Li₃TcO₄ (space group Pmmn) was studied in r²SCAN shifted to the HSE06 gap, where its direct optical absorption onset E_onset at 1 μm⁻¹ equals 3.11 eV, its calculated absorption onset relative to the band gap equals 0.11 eV, its direct optical absorption onset E_onset at 10 μm⁻¹ equals 3.27 eV, its direct absorption coefficient at 589 nm equals 0.00 per μm and its ideal PCE at 0.5 μm absorber thickness (direct transitions only) equals 3.2 %.

KNaEuNbO₅ (space group P4/nmm) was studied in r²SCAN shifted to the HSE06 gap, where its direct optical absorption onset E_onset at 1 μm⁻¹ equals 3.60 eV, its calculated absorption onset relative to the band gap equals 0.06 eV, its direct optical absorption onset E_onset at 10 μm⁻¹ equals 4.43 eV, its direct absorption coefficient at 589 nm equals 0.00 per μm and its ideal PCE at 0.5 μm absorber thickness (direct transitions only) equals 0.8 %.

Within r²SCAN+rVV10 shifted to the HSE06 gap, CuMg₃Cl₈ (space group C2/m) is found to have a direct optical absorption onset E_onset at 1 μm⁻¹ of 2.78 eV, a calculated absorption onset relative to the band gap of 0.02 eV, a direct absorption coefficient at 589 nm of 0.00 per μm and an ideal PCE at 0.5 μm absorber thickness (direct transitions only) of 6.0 %.

CsRbMnBr4 (space group P21/m) was studied in r²SCAN+U+rVV10 shifted to the HSE06 gap, where its direct optical absorption onset E_onset at 1 μm⁻¹ equals 4.92 eV, its calculated absorption onset relative to the band gap equals 0.23 eV, its direct optical absorption onset E_onset at 10 μm⁻¹ equals 5.69 eV, its direct absorption coefficient at 589 nm equals 0.00 per μm and its ideal PCE at 0.5 μm absorber thickness (direct transitions only) equals 0.0 %.

Cm₂SiO₄(CO₃) (space group P1̄) was studied in r²SCAN shifted to the HSE06 gap, where its direct optical absorption onset E_onset at 1 μm⁻¹ equals 6.47 eV, its calculated absorption onset relative to the band gap equals 0.08 eV, its direct optical absorption onset E_onset at 10 μm⁻¹ equals 6.68 eV, its direct absorption coefficient at 589 nm equals 0.00 per μm and its ideal PCE at 0.5 μm absorber thickness (direct transitions only) equals 0.0 %.

Within r²SCAN shifted to the HSE06 gap, Ta2O5 (space group C2/m) is found to have a direct optical absorption onset E_onset at 1 μm⁻¹ of 4.73 eV, a calculated absorption onset relative to the band gap of 0.90 eV, a direct optical absorption onset E_onset at 10 μm⁻¹ of 4.86 eV, a direct absorption coefficient at 589 nm of 0.00 per μm and an ideal PCE at 0.5 μm absorber thickness (direct transitions only) of 0.0 %.

CsCrUO6(OH)·H2O (space group P21/c) was studied in r²SCAN shifted to the HSE06 gap, where its direct optical absorption onset E_onset at 1 μm⁻¹ equals 3.90 eV, its calculated absorption onset relative to the band gap equals 0.01 eV, its direct optical absorption onset E_onset at 10 μm⁻¹ equals 4.15 eV, its direct absorption coefficient at 589 nm equals 0.00 per μm and its ideal PCE at 0.5 μm absorber thickness (direct transitions only) equals 0.1 %.

Within r²SCAN+U+rVV10 shifted to the HSE06 gap, TlCdCoCl₅ (space group C2/c) is found to have a direct optical absorption onset E_onset at 1 μm⁻¹ of 4.22 eV, a calculated absorption onset relative to the band gap of 0.17 eV, a direct optical absorption onset E_onset at 10 μm⁻¹ of 5.37 eV, a direct absorption coefficient at 589 nm of 0.00 per μm and an ideal PCE at 0.5 μm absorber thickness (direct transitions only) of 0.0 %.